sinoite (disilicon dinitride oxide), (010) plane strained biaxially by -3%
functional: optB88-vdW
computed band gap: 5.54 eV

MnCo3Ga2 (Cmmm)
functional: DFT-r2SCAN
largest local spin moment inside an integration sphere: 3.36 μ_B

V4CoIr3 (I4/mmm)
functional: DFT-r2SCAN
N(EF): 0.80 per eV per atom

Cs2VOF4·H2O (C2/c)
functional: r2SCAN+U
net magnetization: 0.09 Bohr magnetons per atom

ZrCoRuSi2 (I-4m2)
functional: DFT-r2SCAN
ΔHf: -0.77 eV/atom

Cs4AgI3 (Cmmm)
functional: r2SCAN+rVV10
distance between the nearest cesium and silver atoms: 3.78 Å
distance between the nearest cesium and iodine atoms: 3.82 Å

Cs2CuBrCl6 (I4/mmm), (100) slab, thickness t = 7.5 Å
functional: SG4
conduction band minimum below the vacuum level: 5.70 eV

Ba3PbUS6 (R-3c)
functional: r2SCAN+rVV10
computed Eg (direct): 0.98 eV
computed band gap including spin-orbit coupling: 0.79 eV